Simulation summary

Formula & Space group & Method & Remark & Result & experiment \\
\hline
AlFeMn$_2$Ti$_2$ & Cmcm, no. 63 & r2SCAN & - & density ρ 5.56 g cm⁻³; decomposition energy ΔE$_d$ (compound minus competing phases) 53 meV/atom; atomisation energy per atom 4.24 eV per atom; density of states at the Fermi energy 0.72 per eV per atom & - \\
amorphous Si37Sr35Al19Ti9 oxide & - & a learned potential & - & density ρ 3.347 g cm⁻³; number density (ρ$_N$) 68.316 atoms/nm³; mean cation coordination number 5.187 & - \\
Ga$_3$N$_4$Y & Pmm2, no. 25 & r2SCAN & - & density ρ 5.720 g cm⁻³; mean NN distance 1.988 angstrom; a 3.313 angstrom; b 6.786 angstrom; lattice parameter c 4.573 angstrom; ⟨d⟩ from the Y site to its 4 NNs 2.218 angstrom & - \\
CaCl$_{10}$Sr$_4$ & Immm, no. 71 & r2SCAN+rVV10 & - & density ρ 3.02 g cm⁻³; decomposition energy ΔE$_d$ (compound minus competing phases) 19 meV/atom; atomisation energy per atom 4.43 eV per atom & - \\
Cl$_7$Cs$_3$Mg$_2$ & I4/mmm, no. 139 & r2SCAN+rVV10 & - & density ρ 3.38 g cm⁻³; decomposition energy ΔE$_d$ (compound minus competing phases) 7 meV/atom; atomisation energy per atom 3.59 eV per atom & - \\
GaN$_5$Si$_3$ & P2$_1$, no. 4 & r2SCAN & - & density ρ 3.88 g cm⁻³; decomposition energy ΔE$_d$ (compound minus competing phases) 141 meV/atom; atomisation energy per atom 5.53 eV per atom & - \\
As$_3$Be$_2$BiSi$_2$ & C2, no. 5 & HSE06 & - & density ρ 5.124 g cm⁻³; mean NN distance 2.311 angstrom; a 12.22 angstrom; b 5.476 angstrom; lattice parameter c 5.494 angstrom; angle between the a and c axes of the conventional cell 116.4 deg & - \\
Cd$_4$S$_3$SeTe$_2$Zn$_2$ & C2, no. 5 & HSE06 & - & density ρ 5.185 g cm⁻³; mean NN distance 2.533 angstrom; a 5.993 angstrom; b 18.03 angstrom; lattice parameter c 5.992 angstrom; angle between the a and c axes of the conventional cell 90.22 deg & - \\
melt-quenched amorphous HfAlON (36.6 at.% Hf, 1.9 at.% Al, 31.9 at.% O and 29.5 at.% N) & - & r2SCAN+rVV10 & a learned potential made the glass & density ρ 9.874 g cm⁻³; tensile modulus 165.470 GPa; mean cation coordination number 5.863; bond length averaged over all bonds 2.124 angstrom; ΔE$_f$ -2.707 eV per atom & - \\
B$_2$O$_6$RbTa & Pmn2$_1$, no. 31 & r2SCAN & - & density ρ 4.56 g cm⁻³; decomposition energy ΔE$_d$ (compound minus competing phases) -8 meV/atom; atomisation energy per atom 6.59 eV per atom & - \\
SiTeSe & P21/c & r2SCAN+D4 & - & density ρ 4.16 g cm⁻³; decomposition energy ΔE$_d$ (compound minus competing phases) 14 meV/atom & - \\
GdHS & P4/nmm, no. 129 & PBEsol & - & density ρ 6.929 g cm⁻³; mean NN distance 2.485 angstrom; a 3.770 angstrom; lattice parameter c 6.418 angstrom; ⟨d⟩ from the H site to its 8 NNs 2.501 angstrom & - \\
Al5AsSb4 & R3m & r2SCAN & - & density ρ 4.116 g cm⁻³; mean NN distance 2.607 angstrom; a 4.299 angstrom; ⟨d⟩ from the Al site to its 4 NNs 2.634 angstrom & - \\
melt-quenched amorphous AlYSiON (31.4 at.% Al, 9 at.% Y, 2.6 at.% Si, 39.3 at.% O and 17.7 at.% N) & - & r2SCAN+rVV10 & a learned potential made the glass & density ρ 3.607 g cm⁻³; tensile modulus 146.763 GPa; mean cation coordination number 4.612; bond length averaged over all bonds 1.964 angstrom; ΔE$_f$ -2.700 eV per atom & - \\
melt-quenched amorphous Se-As-Ge (31 at.% As and 5 at.% Ge, balance Se) & - & r2SCAN+rVV10 & a learned potential made the glass & density ρ 4.334 g cm⁻³; tensile modulus 14.236 GPa; average coordination number Z 2.420; bond length averaged over all bonds 2.413 angstrom; ΔE$_f$ -0.058 eV per atom & - \\
a-Co-B-Ta (12 at.% B and 6 at.% Ta, balance Co) & - & r2SCAN & a learned potential made the glass & density ρ 9.43 g cm⁻³ & - \\
As$_4$Co$_4$SeTe$_3$ & R3, no. 146 & HSE06 & - & density ρ 8.049 g cm⁻³; mean NN distance 2.425 angstrom; a 8.338 angstrom; lattice parameter c 10.25 angstrom; ⟨d⟩ from the Co site to its 6 NNs 2.450 angstrom & - \\
Ge$_2$HfO$_6$ & C2/c, no. 15 & r2SCAN & - & density ρ 5.52 g cm⁻³; decomposition energy ΔE$_d$ (compound minus competing phases) 72 meV/atom; atomisation energy per atom 5.87 eV per atom & - \\
melt-quenched amorphous hafnium titanium aluminum oxide (Hf$_{0.76}$Ti$_{0.13}$Al$_{0.11}$O$_{1.945}$) & - & r2SCAN+rVV10 & a learned potential made the glass & density ρ 8.30 g cm⁻³ & - \\
BSb & P4$_2$/mnm, no. 136 & HSE06 & - & density ρ 5.848 g cm⁻³; mean NN distance 2.243 angstrom; a 6.389 angstrom; lattice parameter c 3.688 angstrom; ⟨d⟩ from the B site to its 4 NNs 2.267 angstrom & - \\
B$_{12}$Th & Fm$\bar{3}$m, no. 225 & r2SCAN+rVV10 & - & density ρ 5.49 g cm⁻³; decomposition energy ΔE$_d$ (compound minus competing phases) 22 meV/atom; atomisation energy per atom 6.57 eV per atom; density of states at the Fermi energy 0.12 per eV per atom & - \\
NiTe$_{14}$Zr$_7$ & P3, no. 143 & r2SCAN & - & density ρ 5.91 g cm⁻³; atomisation energy per atom 4.49 eV per atom; density of states at the Fermi energy 0.10 per eV per atom & - \\
zinc-blende SeZn & - & r2SCAN+rVV10 & - & density ρ 5.34 g cm⁻³; decomposition energy ΔE$_d$ (compound minus competing phases) -494 meV/atom; atomisation energy per atom 3.02 eV per atom & density 5.262 g/cm³ (cubic, single crystal, 298 K), cohesive energy 2.58 eV per atom (bulk 3D crystal) \\
MoNb$_2$Zn$_6$ & P6$_3$/mmc, no. 194 & r2SCAN & - & density ρ 8.66 g cm⁻³; decomposition energy ΔE$_d$ (compound minus competing phases) 1 meV/atom; atomisation energy per atom 3.22 eV per atom; density of states at the Fermi energy 0.34 per eV per atom & - \\